Calculated properties

Crystal & Space group & Method & Result \\
\hline
Au1 In1 Se2 & R-3m, rhombohedral & r²SCAN & conventional cell volume (hexagonal axes) 330.8 Å³; number of formula units Z 3 \\
BaScTe3 & C2/m & GGA-PBEsol & conventional cell volume (Z = 4) 703.5 Å³ \\
BaCu2Si2 & Cmcm & r²SCAN & conventional cell volume (20 atoms) 415.2 Å³; volume per atom 20.76 Å³ \\
Ni1 P4 Si3 & P-43m, cubic & GGA-PBE & conventional cell volume (8 atoms) 141.7 Å³ \\
Pt2 S2 Se4 Sn1 & Cm, monoclinic & r²SCAN+D3(BJ) & conventional cell volume (18 atoms) 398.3 Å³; volume per atom 22.13 Å³ \\
Al1 As1 In1 Sb1 & Pmm2, orthorhombic & PBE+D3(BJ) & conventional cell volume 115.1 Å³; number of atoms in the cell 4 \\
Mo3 Ta5 & Cmmm, orthorhombic & r²SCAN+SOC & conventional cell volume (16 atoms) 272.2 Å³ \\
C6 Si5 Ti1 & P3m1, trigonal & DFT-LDA & conventional cell volume (12 atoms) 126.3 Å³ \\
VAu6Zn & P4/mmm & GGA-PBEsol & conventional cell volume (8 atoms) 133.1 Å³ \\
Ba1 Fe1 O3 & C2/m, monoclinic & r²SCAN+U & conventional cell volume 268.6 Å³; number of formula units Z 4 \\
Co2 Ge2 Nb1 & I4/mmm, tetragonal & PET-OMat-S (machine-learned potential) & conventional cell volume 140.8 Å³; number of atoms in the cell 10; volume per atom 14.08 Å³ \\
CsCl-type TiRu & - & GGA-PBEsol & conventional cell volume (2 atoms) 28.20 Å³ \\
Al1 Br1 P1 Rb1 & Cc, monoclinic & GGA-PBEsol & conventional cell volume 498.8 Å³; number of atoms in the cell 16; volume per atom 31.17 Å³ \\
HfW2O8 & P-3m1 & r²SCANh & conventional cell volume (11 atoms) 182.3 Å³ \\
KLiNb2O6 & R3 & SevenNet-l3i5 (machine-learned potential) & conventional cell volume (hexagonal axes) 400.9 Å³; number of atoms in the cell 30 \\
Cu7 Ti3 & C2/m, monoclinic & GGA-PBEsol & conventional cell volume (Z = 2) 258.6 Å³ \\
H2 I4 Tl1 & P1, triclinic & r²SCAN+rVV10 & conventional cell volume 504.8 Å³; number of formula units Z 2; volume per atom 36.06 Å³ \\
PdBr2F & Immm & r²SCAN+rVV10 & conventional cell volume 173.0 Å³; number of atoms in the cell 8 \\
lanthanum rhodate & Pnma, orthorhombic & B3LYP & conventional cell volume (Z = 4) 257.6 Å³ \\
In1 N4 Y3 & Pmmm, orthorhombic & revPBE & conventional cell volume 117.1 Å³; number of atoms in the cell 8 \\
CH3PCl3 & P1, triclinic & r²SCAN+D4 & conventional cell volume (16 atoms) 301.4 Å³ \\
Au2 Ca1 Sn2 Sr1 & P-3m1, trigonal & SevenNet-0 (machine-learned potential) & conventional cell volume 158.6 Å³; number of formula units Z 1 \\
double perovskite barium indium niobate & - & r²SCAN & conventional cell volume 573.2 Å³; number of formula units Z 4 \\
Al4 Mn1 Ni1 & P1, triclinic & r²SCAN & conventional cell volume (Z = 1) 81.06 Å³ \\
Sn & P6/mmm & r²SCAN-L & conventional cell volume (1 atom) 27.74 Å³; volume per atom 27.74 Å³ \\
H8 O8 P2 & Pccn, orthorhombic & r²SCAN+rVV10 & conventional cell volume (72 atoms) 681.1 Å³ \\
Ag2 I4 K1 Na1 & I222, orthorhombic & GGA-PBEsol & conventional cell volume 580.2 Å³; number of atoms in the cell 16; volume per atom 36.26 Å³ \\
ordered Cd0.5Zn0.5O & I-42d, tetragonal & MACE-MPA-0 (machine-learned potential) & conventional cell volume (16 atoms) 231.8 Å³; volume per atom 14.48 Å³ \\
Eu1 In2 & Imma, orthorhombic & HSE & conventional cell volume (Z = 4) 350.0 Å³ \\
bismuth selenochloride & P6_3mc, hexagonal & PET-OMat-S+D3(BJ) (machine-learned potential) & conventional cell volume (6 atoms) 177.6 Å³ \\
Ni1 Pd1 Si4 & R-3m, rhombohedral & r²SCAN & conventional cell volume (hexagonal axes, 18 atoms) 261.5 Å³; volume per atom 14.53 Å³ \\
Fe2 Ti1 Zr1 & P4/mmm, tetragonal & r²SCAN & conventional cell volume 60.76 Å³; number of formula units Z 1 \\